Simulation summary

YPdRhGe2 [I-4m2, #119]; LAK; unit cell volume: 184.6 Å³; number of formula units Z: 2; volume per atom: 18.46 Å³
La3Si2N3O4 [I-4m2]; DFT (r2SCAN); unit cell volume: 285.4 Å³; number of atoms in the cell: 24
In4BiAs3 [P-43m]; r2SCAN+rVV10; unit cell volume (8 atoms): 243.0 Å³
Cs2RbAsF6 [Fm-3m, #225]; MS-PBEl; volume of the unit cell: 903.8 Å³; number of formula units Z: 4; volume per atom: 22.59 Å³
antiperovskite Nd3InN [Pm-3m, #221]; DFT (r2SCAN); volume of the unit cell: 127.0 Å³; number of formula units Z: 1; volume per atom: 25.40 Å³
LiScI4 [P2/m]; r2SCAN+D3(BJ); unit-cell volume: 206.4 Å³; number of formula units Z: 1; volume per atom: 34.40 Å³
Li2Au3F6 [C2/m]; SevenNet-0 (machine-learned potential); unit cell volume (Z = 2): 356.2 Å³; volume per atom: 16.19 Å³
Ru2Al3 [P-3m1]; DFT (r2SCAN); unit cell volume (Z = 1): 76.62 Å³
TiW2 [P63/mmc]; PET-OMat-S (machine-learned potential); volume of the unit cell: 208.8 Å³; number of atoms in the cell: 12
Zr3Mg [Pm-3n, #223]; SevenNet-0 (machine-learned potential); unit cell volume (Z = 2): 181.5 Å³
CuInMo3I8 [P-1]; r2SCAN+rVV10; volume of the conventional unit cell (Z = 2): 855.4 Å³; volume per atom: 32.90 Å³
Zr2PON [Pmma, #51]; r2SCAN+rVV10; volume of the conventional unit cell (20 atoms): 287.4 Å³; volume per atom: 14.37 Å³
Sb2Te2SeS [P-1]; DFT-PBEsol; unit-cell volume: 343.6 Å³; number of formula units Z: 2; volume per atom: 28.64 Å³
MgCdCl4 [C2/m, #12]; r2SCAN+rVV10; volume of the conventional unit cell: 281.4 Å³; number of formula units Z: 2
LaAl2Ge2 [P-3m1]; DFT (r2SCAN); unit-cell volume: 112.4 Å³; number of formula units Z: 1; volume per atom: 22.49 Å³
Mo2O2ICl7 [P1]; r2SCAN+rVV10; volume of the unit cell: 289.7 Å³; number of formula units Z: 1